Calculated properties

Formula & Space group & Functional & Result \\
\hline
In₃GaP₄ & P4̄3m, no. 215 & r2SCAN meta-GGA & cell volume (8 atoms) 194.3 Å³; volume per atom 24.29 Å³ \\
PdSiGe & I4̄m2, no. 119 & PET-OMat-S (machine-learned potential) & cell volume (Z = 2) 106.2 Å³ \\
GdAg7Mn7InF48 & P1 & r²SCAN+U & cell volume 844.8 Å³; number of atoms in the cell 64; volume per atom 13.20 Å³ \\
Ba₂ZrTiO₆ & Amm2, no. 38 & DFT (PBEsol) & cell volume 276.6 Å³; number of atoms in the cell 20 \\
cubic FeS₂ & - & optB88-vdW & cell volume 160.2 Å³; number of atoms in the cell 12 \\
LiAgHgSiSe₃Te & P1, no. 1 & HSE06 hybrid DFT & cell volume 211.0 Å³; number of formula units Z 1 \\
KAuS2O8 & P-1 & r2SCAN meta-GGA & cell volume 167.7 Å³; number of atoms in the cell 12; volume per atom 13.97 Å³ \\
LaRuC₂ & P4₁, no. 76 & DFT (PBEsol) & cell volume (Z = 4) 233.6 Å³ \\
CaSiN₂ & P2₁2₁2₁, no. 19 & r2SCAN meta-GGA & cell volume 190.9 Å³; number of atoms in the cell 16; volume per atom 11.93 Å³ \\
CsVCl₆ & F4̄3m, no. 216 & DFT-LDA & cell volume 830.0 Å³; number of atoms in the cell 32 \\
Y3PtGe3 & C2/m & r2SCAN meta-GGA & cell volume 599.2 Å³; number of formula units Z 4 \\
Ba3Ti2NbO9 & P-3m1 & SevenNet-l3i5 (machine-learned potential) & cell volume (Z = 1) 203.8 Å³ \\
Pb8Sn2Se3S3Te4 & Amm2 & MACE-MPA-0 (machine-learned potential) & cell volume 1245 Å³; number of formula units Z 2; volume per atom 31.12 Å³ \\
RaCd₂As₂ & P3̄m1, no. 164 & SCAN & cell volume (5 atoms) 142.6 Å³ \\
TiWCSi & R3m, no. 160 & SOGGA11 & cell volume (hexagonal axes, 12 atoms) 162.9 Å³ \\
Ba₄Co & Pm3̄m, no. 221 & r2SCAN meta-GGA & cell volume (5 atoms) 240.4 Å³ \\
LaRhO3 & Pnma & r2SCAN meta-GGA & cell volume (Z = 4) 250.7 Å³; volume per atom 12.54 Å³ \\
Ni₈VS₈ & Fm3̄m, no. 225 & r2SCAN meta-GGA & cell volume 992.1 Å³; number of atoms in the cell 68 \\
VPtSi & F4̄3m, no. 216 & DFT (PBE) & cell volume (Z = 4) 196.7 Å³ \\
NaFeO2 & Pna21 & HSEsol & cell volume 212.3 Å³; number of atoms in the cell 16 \\
UFe₂P₂ & P4/nmm, no. 129 & MACE-MPA-0 (machine-learned potential) & cell volume (Z = 2) 134.1 Å³; volume per atom 13.41 Å³ \\
PtAuGe₃ & C2/m, no. 12 & r2SCAN meta-GGA & cell volume 383.4 Å³; number of formula units Z 4; volume per atom 19.17 Å³ \\
TaNb₂SiGe & Pmc2₁, no. 26 & r2SCAN meta-GGA & cell volume 323.6 Å³; number of formula units Z 4; volume per atom 16.18 Å³ \\
Na4SrAs2 & R-3m & r²SCAN+rVV10 & cell volume (hexagonal axes, Z = 3) 525.6 Å³ \\